Computed values

| Formula | Symmetry | System | measured | Theory | Result |
|---|---|---|---|---|---|
| trigonal BaMg2Sb2 | P-3m1 | - | - | HSE | lattice thermal conductivity along the most conductive direction at 300 K from the Boltzmann transport equation with HSE06 6.27 W m⁻¹ K⁻¹ |
| trigonal YZr2Co2NiSb3 | P3m1 | temperature: 300 | - | HSE | lattice thermal conductivity along the most conductive direction at 300 K from the Boltzmann transport equation with HSE06 13.13 W m⁻¹ K⁻¹; mean lattice contribution to the thermal conductivity at 300 K with all elements monoisotopic (Boltzmann equation, HSE06) 12.95 W m⁻¹ K⁻¹; relative contribution of four-phonon processes to the scattering of heat-carrying modes at 300 K, from the Boltzmann transport equation with HSE06 5.0 %; κ-weighted median phonon MFP (HSE06, BTE, 300 K) 37.1 nm; lattice thermal conductivity κa at 300 K (Boltzmann transport, HSE06 hybrid functional) 13.13 W m⁻¹ K⁻¹; b-axis lattice thermal conductivity at 300 K (HSE06, phonon BTE) 13.13 W m⁻¹ K⁻¹ |
| cubic ordered Ga0.25Al0.75As | P-43m | temperature: 300 | - | HSE | lattice thermal conductivity along the most conductive direction at 300 K from the Boltzmann transport equation with HSE06 49.11 W m⁻¹ K⁻¹; mean lattice contribution to the thermal conductivity at 300 K with all elements monoisotopic (Boltzmann equation, HSE06) 49.83 W m⁻¹ K⁻¹; relative contribution of four-phonon processes to the scattering of heat-carrying modes at 300 K, from the Boltzmann transport equation with HSE06 11.1 %; κ-weighted median phonon MFP (HSE06, BTE, 300 K) 363.6 nm; lattice thermal conductivity κa at 300 K (Boltzmann transport, HSE06 hybrid functional) 49.11 W m⁻¹ K⁻¹; b-axis lattice thermal conductivity at 300 K (HSE06, phonon BTE) 49.11 W m⁻¹ K⁻¹ |
| wurtzite AlN | - | temperature: 300 | thermal conductivity 170 W/(m K) (packaging ceramic) | HSE | lattice thermal conductivity along the most conductive direction at 300 K from the Boltzmann transport equation with HSE06 343.51 W m⁻¹ K⁻¹; mean lattice contribution to the thermal conductivity at 300 K with all elements monoisotopic (Boltzmann equation, HSE06) 333.26 W m⁻¹ K⁻¹; relative contribution of four-phonon processes to the scattering of heat-carrying modes at 300 K, from the Boltzmann transport equation with HSE06 2.0 %; κ-weighted median phonon MFP (HSE06, BTE, 300 K) 259.5 nm; lattice thermal conductivity κa at 300 K (Boltzmann transport, HSE06 hybrid functional) 343.51 W m⁻¹ K⁻¹; b-axis lattice thermal conductivity at 300 K (HSE06, phonon BTE) 343.51 W m⁻¹ K⁻¹ |
| triclinic AlVO4 | P-1 | temperature: 300 | - | HSE | lattice thermal conductivity along the most conductive direction at 300 K from the Boltzmann transport equation with HSE06 9.69 W m⁻¹ K⁻¹; mean lattice contribution to the thermal conductivity at 300 K with all elements monoisotopic (Boltzmann equation, HSE06) 8.43 W m⁻¹ K⁻¹; relative contribution of four-phonon processes to the scattering of heat-carrying modes at 300 K, from the Boltzmann transport equation with HSE06 6.2 %; κ-weighted median phonon MFP (HSE06, BTE, 300 K) 68.6 nm; lattice thermal conductivity κa at 300 K (Boltzmann transport, HSE06 hybrid functional) 9.26 W m⁻¹ K⁻¹; b-axis lattice thermal conductivity at 300 K (HSE06, phonon BTE) 8.50 W m⁻¹ K⁻¹ |